Calculated properties

formula & space group & case & method & remark & mean outward shift of the defect site's first shell of neighbours [Å] & largest shift of a host atom [Å] \\
\hline
YbNi4P2 & P42/mnm & neutral Ni_P center, 28-site supercell & r2SCAN meta-GGA & - & 0.076 & 0.087 \\
TaW3SSe7 & Cm & neutral V_W center (next to 2 S and 4 Se), 24-site supercell & r2SCAN+D3(BJ) & - & 0.039 & 0.416 \\
Sn3Ge3Se5Te & P1 & neutral Sn_Ge center (next to 6 Se), 36-site supercell & r2SCAN meta-GGA & - & 0.082 & 0.143 \\
Zr3In & I4/mmm & neutral Zr vacancy (site 1 of 2), 36-atom cell & r2SCAN meta-GGA & - & -0.017 & 0.041 \\
Hf2CoAl8 & P4/mmm & neutral V_Al center (site 3 of 3), 33-site supercell & r2SCAN meta-GGA & - & -0.037 & 0.344 \\
Sc3Ir2Co & P-3m1 & neutral Ir vacancy (site 1 of 3), 36-atom cell & r2SCAN meta-GGA & - & -0.043 & 0.056 \\
SnCo3Ge2 & P6/mmm & neutral Co_Sn center, 36-site supercell & r2SCAN meta-GGA & - & -0.090 & 0.090 \\
IrCo2Al3 & P4/mmm & neutral Ir_Al center (next to 6 Al and 8 Co), 24-site supercell & GGA-PBEsol & - & 0.012 & 0.050 \\
TaWCr4 & F-43m & neutral V_Cr center, 24-site supercell & r2SCAN meta-GGA & - & -0.092 & 0.098 \\
TiNbRu2 & P4/mmm & neutral Ti_Nb center, 32-site supercell & r2SCAN meta-GGA & - & -0.044 & 0.132 \\
MgPbSSe & P2/m & neutral Pb_S center, 32-site supercell & r2SCAN meta-GGA & - & 0.186 & 0.432 \\
Ba3Y2MoO9 & P-3m1 & neutral V_O center (6-fold site), 30-site supercell & r2SCAN meta-GGA & - & 0.085 & 0.289 \\
SnSi15 & P3m1 & neutral Si vacancy (site 11 of 15), 64-atom cell & r2SCAN meta-GGA & doubtful: the cells may differ in a second way, such as a distortion that only some of them made, so their differences needn't come from the stated change & 0.200 & 0.857 \\
NdH2O2Cl & P21/m & neutral V_O center (site 1 of 2), 24-site supercell & GGA-PBEsol & - & -1.076 & 1.076 \\
Nb6PtAl & Pm-3 & neutral Nb_Al center, 32-site supercell & r2SCAN meta-GGA & - & 0.028 & 0.033 \\
Pb7SnS6Se2 & P2/m & neutral V_Pb center (site 5 of 5), 32-site supercell & r2SCAN meta-GGA & - & 0.047 & 0.165 \\